Simulation summary

La8Hf15Ir16Zn (P-4m2), no spin | r2SCAN meta-GGA | formation energy -0.9 eV per atom
orthorhombic AgNi3 (No. 25) | RPA@PBEsol (remark: doubtful: it includes the strain energy of another functional's geometry) | formation energy 0.2 eV per atom
cubic BO4RbTi (No. 216) | DFT (PBEsol) | formation energy -2.7 eV per atom
monoclinic La3O7P (No. 12) | r2SCAN meta-GGA | formation energy -3.5 eV per atom
tetragonal Ge3KMn5 (No. 139) | r2SCAN meta-GGA | formation energy -0.1 eV per atom
orthorhombic CdCsF5Tl2 (No. 71) | r2SCAN meta-GGA | formation energy -2.3 eV per atom
GdN (Fm-3m) | DFT (PBE) | formation energy -1.6 eV per atom; vs measured: formation enthalpy = -331 kJ/mol (rock salt)
Cs4Si4Te3Se7 (Cc) | r²SCAN+rVV10 | formation energy -0.9 eV per atom
monoclinic In2Sr8Zn (No. 12) | r2SCAN meta-GGA | formation energy -0.3 eV per atom
monoclinic Ag2Na2S4Th (No. 12) | r2SCAN meta-GGA | formation energy -1.3 eV per atom
TaAs (P63/mmc) | r2SCAN meta-GGA | formation energy -0.2 eV per atom
tetragonal SSe4Zn5 (No. 82) | r²SCAN+rVV10 | formation energy -0.9 eV per atom